Simulation summary

When Ni2CuGa [Pmmn] is calculated with r2SCAN, the size of the Cu NMR quadrupolar coupling C<sub>Q</sub> is 3.59 MHz, the highest nuclear quadrupole resonance frequency of copper is 1.81 MHz, the principal component of the electric field gradient at the gallium site is 0.69 ×10²¹ V/m², the asymmetry parameter η of the Ga EFG tensor is 0.33, the size of the Ga NMR quadrupolar coupling C<sub>Q</sub> is 2.87 MHz and the highest nuclear quadrupole resonance frequency of gallium is 1.46 MHz. When NiGeIrO<sub>6</sub> [P-31c, #163] is calculated with r2SCAN+U, the size of the Ge NMR quadrupolar coupling C<sub>Q</sub> is 9.30 MHz, the highest nuclear quadrupole resonance frequency of germanium is 1.53 MHz, the principal component of the electric field gradient at the oxygen site is -7.17 ×10²¹ V/m², the asymmetry parameter η of the O EFG tensor is 0.52, the size of the O NMR quadrupolar coupling C<sub>Q</sub> is 4.44 MHz and the highest nuclear quadrupole resonance frequency of oxygen is 1.27 MHz. When Li3Sr2C6O6N6F [P63/m] is calculated with r2SCAN, the size of the Sr NMR quadrupolar coupling C<sub>Q</sub> is 26.8 MHz, the highest nuclear quadrupole resonance frequency of strontium is 4.47 MHz, the principal component of the electric field gradient at the carbon site is 3.23 ×10²¹ V/m², the asymmetry parameter η of the C EFG tensor is 0.10, the principal component of the electric field gradient at the oxygen site is -12.3 ×10²¹ V/m² and the asymmetry parameter η of the O EFG tensor is 0.95. When Ca2Ru2BP2 [C2/m] is calculated with r2SCAN, the size of the Ru NMR quadrupolar coupling C<sub>Q</sub> is 51.8 MHz, the highest nuclear quadrupole resonance frequency of ruthenium is 15.5 MHz, the principal component of the electric field gradient at the boron site is -2.03 ×10²¹ V/m², the asymmetry parameter η of the B EFG tensor is 0.29, the size of the B NMR quadrupolar coupling C<sub>Q</sub> is 1.99 MHz and the highest nuclear quadrupole resonance frequency of boron is 1.01 MHz. We ran r2SCAN+rVV10 on CsRb<sub>2</sub>At<sub>3</sub> [P-3m1, #164] and found that its size of the Rb NMR quadrupolar coupling C<sub>Q</sub> is 1.15 MHz and its highest nuclear quadrupole resonance frequency of rubidium is 0.573 MHz. We ran r2SCAN+rVV10 on CaLa<sub>2</sub>SnO [P4/mmm, #123] and found that its size of the O NMR quadrupolar coupling C<sub>Q</sub> is 0.365 MHz and its highest nuclear quadrupole resonance frequency of oxygen is 0.109 MHz. We ran r2SCAN on La<sub>2</sub>PdAu<sub>3</sub>Zn<sub>4</sub> [P-4m2, #115] and found that its size of the Pd NMR quadrupolar coupling C<sub>Q</sub> is 140 MHz and its highest nuclear quadrupole resonance frequency of palladium is 42.0 MHz. When Ru(NH3)4(HSO3)2 [P21/c] is calculated with r2SCAN+rVV10, the size of the S NMR quadrupolar coupling C<sub>Q</sub> is 26.3 MHz and the highest nuclear quadrupole resonance frequency of sulfur is 13.6 MHz. When Mg<sub>2</sub>Pt<sub>3</sub>Al<sub>2</sub> [R-3m, #166] is calculated with r2SCAN, the size of the Al NMR quadrupolar coupling C<sub>Q</sub> is 8.70 MHz and the highest nuclear quadrupole resonance frequency of aluminum is 2.61 MHz. When KCrCl<sub>2</sub>F [P4/mmm, #123] is calculated with r2SCAN+U, the size of the Cr NMR quadrupolar coupling C<sub>Q</sub> is 24.4 MHz, the highest nuclear quadrupole resonance frequency of chromium is 12.2 MHz, the principal component of the electric field gradient at the chlorine site is 8.23 ×10²¹ V/m², the asymmetry parameter η of the Cl EFG tensor is 0.35, the size of the Cl NMR quadrupolar coupling C<sub>Q</sub> is 16.3 MHz and the highest nuclear quadrupole resonance frequency of chlorine is 8.29 MHz. When TiZn6Al [Cmmm] is calculated with r2SCAN, the size of the Al NMR quadrupolar coupling C<sub>Q</sub> is 12.0 MHz and the highest nuclear quadrupole resonance frequency of aluminum is 3.59 MHz. We ran r2SCAN on La<sub>3</sub>NiAl<sub>3</sub>Ge<sub>2</sub> [P-62m, #189] and found that its size of the Ni NMR quadrupolar coupling C<sub>Q</sub> is 10.3 MHz, its highest nuclear quadrupole resonance frequency of nickel is 5.20 MHz, its principal component of the electric field gradient at the aluminum site is -1.69 ×10²¹ V/m², its asymmetry parameter η of the Al EFG tensor is 0.51, its size of the Al NMR quadrupolar coupling C<sub>Q</sub> is 5.99 MHz and its highest nuclear quadrupole resonance frequency of aluminum is 1.72 MHz. We ran r2SCAN on NaCaPaO4 [Imma] and found that its size of the Ca NMR quadrupolar coupling C<sub>Q</sub> is 2.87 MHz, its highest nuclear quadrupole resonance frequency of calcium is 0.552 MHz, its principal component of the electric field gradient at the protactinium site is -60.3 ×10²¹ V/m² and its asymmetry parameter η of the Pa EFG tensor is 0.81. When Ca<sub>3</sub>Zr<sub>3</sub>WN<sub>8</sub> [R-3m, #166] is calculated with r2SCAN, the size of the Zr NMR quadrupolar coupling C<sub>Q</sub> is 20.5 MHz, the highest nuclear quadrupole resonance frequency of zirconium is 5.77 MHz, the principal component of the electric field gradient at the tungsten site is 3.23 ×10²¹ V/m² and the asymmetry parameter η of the W EFG tensor is 0.00. We ran r2SCAN+U+rVV10 on TlCaMnBr6 [P-3] and found that its size of the Mn NMR quadrupolar coupling C<sub>Q</sub> is 13.5 MHz and its highest nuclear quadrupole resonance frequency of manganese is 4.04 MHz. When PbFCl-type ZrOS is calculated with r2SCAN, the size of the O NMR quadrupolar coupling C<sub>Q</sub> is 1.25 MHz, the highest nuclear quadrupole resonance frequency of oxygen is 0.375 MHz, the principal component of the electric field gradient at the sulfur site is -0.84 ×10²¹ V/m², the asymmetry parameter η of the S EFG tensor is 0.00, the size of the S NMR quadrupolar coupling C<sub>Q</sub> is 1.40 MHz and the highest nuclear quadrupole resonance frequency of sulfur is 0.702 MHz. We ran r2SCAN+rVV10 on La<sub>6</sub>SbP<sub>3</sub>S<sub>2</sub> [C2/m, #12] and found that its size of the S NMR quadrupolar coupling C<sub>Q</sub> is 0.683 MHz and its highest nuclear quadrupole resonance frequency of sulfur is 0.389 MHz. We ran r2SCAN on TiCuSi2 [I4/mmm] and found that its size of the Cu NMR quadrupolar coupling C<sub>Q</sub> is 9.75 MHz and its highest nuclear quadrupole resonance frequency of copper is 4.87 MHz. When MgGa [I4<sub>1</sub>/a, #88] is calculated with r2SCAN, the size of the Ga NMR quadrupolar coupling C<sub>Q</sub> is 15.3 MHz and the highest nuclear quadrupole resonance frequency of gallium is 8.71 MHz. When ScVB3 [Cmcm] is calculated with r2SCAN, the size of the V NMR quadrupolar coupling C<sub>Q</sub> is 5.95 MHz and the highest nuclear quadrupole resonance frequency of vanadium is 1.18 MHz. When Bi<sub>2</sub>O<sub>2</sub>S [I4/mmm, #139] is calculated with r2SCAN, the size of the O NMR quadrupolar coupling C<sub>Q</sub> is 0.424 MHz, the highest nuclear quadrupole resonance frequency of oxygen is 0.127 MHz, the principal component of the electric field gradient at the sulfur site is -0.30 ×10²¹ V/m², the asymmetry parameter η of the S EFG tensor is 0.00, the size of the S NMR quadrupolar coupling C<sub>Q</sub> is 0.503 MHz and the highest nuclear quadrupole resonance frequency of sulfur is 0.251 MHz. When Ag<sub>2</sub>VO<sub>2</sub>(AsO<sub>4</sub>) [P-1, #2] is calculated with r2SCAN, the size of the As NMR quadrupolar coupling C<sub>Q</sub> is 15.2 MHz and the highest nuclear quadrupole resonance frequency of arsenic is 8.35 MHz. We ran r2SCAN on MoNi14Al [P4/mmm] and found that its size of the Al NMR quadrupolar coupling C<sub>Q</sub> is 0.483 MHz and its highest nuclear quadrupole resonance frequency of aluminum is 0.145 MHz. We ran r2SCAN on TaMo<sub>2</sub>B<sub>4</sub> [Immm, #71] and found that its size of the Mo NMR quadrupolar coupling C<sub>Q</sub> is 1.73 MHz and its highest nuclear quadrupole resonance frequency of molybdenum is 0.513 MHz.